Simulation summary

DFT (r2SCAN) run on orthorhombic magnesium silicon diphosphide (#33) finished: electric field gradient Vzz at Mg = 0.50 ×10²¹ V/m², electric field gradient asymmetry η at the magnesium nucleus = 0.71, size of the Mg NMR quadrupolar coupling CQ = 2.40 MHz, highest ν_NQR(Mg) = 0.666 MHz, electric field gradient Vzz at Si = -0.35 ×10²¹ V/m², electric field gradient asymmetry η at the silicon nucleus = 0.79
DFT (r2SCAN) run on rhombohedral Sr2ZnSbO6 (#148) finished: electric field gradient Vzz at Sr = 2.38 ×10²¹ V/m², electric field gradient asymmetry η at the strontium nucleus = 0.01, size of the Sr NMR quadrupolar coupling CQ = 17.5 MHz, highest ν_NQR(Sr) = 2.92 MHz, electric field gradient Vzz at Zn = 0.25 ×10²¹ V/m², electric field gradient asymmetry η at the zinc nucleus = 0.01
DFT (r2SCAN) run on tetragonal VSiAs (#129) finished: electric field gradient Vzz at V = -4.19 ×10²¹ V/m², electric field gradient asymmetry η at the vanadium nucleus = 0.00, size of the V NMR quadrupolar coupling CQ = 5.26 MHz, highest ν_NQR(V) = 1.13 MHz, electric field gradient Vzz at Si = -2.99 ×10²¹ V/m², electric field gradient asymmetry η at the silicon nucleus = 0.00
DFT (r2SCAN) run on monoclinic MgPd4Ga2 (#9) finished: electric field gradient Vzz at Mg = -0.86 ×10²¹ V/m², electric field gradient asymmetry η at the magnesium nucleus = 0.41, size of the Mg NMR quadrupolar coupling CQ = 4.13 MHz, highest ν_NQR(Mg) = 1.20 MHz